[r2SCAN+U and HSE06] MnSnTeO6 (P321): largest shear thickness coupling k2 = 0.1 %, largest clamped film e31f = 0.16 C/m², largest harvesting figure = 0.27 GPa
[r2SCAN+rVV10] Y4InTe3 (Cmmm): mean interband ε2 from 800 to 2500 nm = 15
[r2SCANh] Sr24TaW7O48 (P-1): calculated band gap = 0.74 eV
[HSE] zinc-blende gallium arsenide (F-43m), N-for-As substitution paired with a vacant As site (remark: N_As–v_As can rearrange into a lower defect): metastable transition level above valence band (+3/+2) = 0.29 eV, metastable transition level below conduction band (+3/+2) = 1.06 eV, metastable transition level above valence band (+1/0) = 0.83 eV, metastable transition level below conduction band (+1/0) = 0.52 eV, metastable transition level above valence band (0/-1) = 0.69 eV, metastable transition level below conduction band (0/-1) = 0.66 eV
[HSE] CaPtCuGa2 (P4/nmm), (100) surface, 4.3 Å film: calculated band gap = 0.00 eV
[r²SCAN] Y5Rh2Zn (I4/mcm): electrons per atom (filled shells, Y 4d) = 2.0, band centre from the Fermi level (filled shells, Y 4d) = -1.84 eV, electrons per atom (filled shells, Rh 4d) = 8.4, band centre from the Fermi level (filled shells, Rh 4d) = -2.67 eV, electrons per atom (filled shells, Zn 3d) = 9.9, band centre from the Fermi level (filled shells, Zn 3d) = -7.06 eV
[optB88-vdW] SrAg3 (P6_3/mmc) (remark: doubtful: it includes the strain energy of another functional's geometry): energy relative to the R-3m structure = -24.08 meV/atom
[r2SCAN+rVV10] Na2CaOsCl8 (P2/m), Mössbauer signal from 189Os nuclei: isomer shift against a source of ¹⁸⁹Ir (Os) = 1.08 mm/s
[r2SCAN+rVV10] GaHCl2 (C2/c): bulk over shear modulus = 2.07, longitudinal sound speed = 2.39 km/s, transverse sound speed = 1.30 km/s, mean sound speed = 1.45 km/s, Debye temperature = 155 K, minimum lattice thermal conductivity = 0.36 W/(m K)
[r2SCAN with HSE06 band edges] VN on InAlAs2(110) (remark: this method failed a lab check: a barrier's change between two contacts on one III–V crystal; this method failed a lab check: a barrier's change between two nitrides or other such compounds on Si or Ge): electron barrier = 0.68 eV, hole barrier = 0.69 eV
[HSE06, as a correction to r2SCAN+rVV10] CaZn2As2 (P-3m1), (11-20)-oriented surface, atoms: as cut: surface ionisation energy by HSE06 = 3.99 eV, surface electron affinity by HSE06 = 2.71 eV
[PET-OMat-S (machine-learned potential)] Nb6Mo5Pt (Immm): bulk modulus = 213 GPa